DFT results

compound & symmetry & case & method & remark & PL FWHM (300 K, hole capture, initial charge 0) [eV] \\
\hline
TiSn$_3$O$_8$ & Immm & interstitial H ($\mathrm{H_{i}}$) & r²SCAN with HSE06 band edges & further charges may be stable & 0.61 \\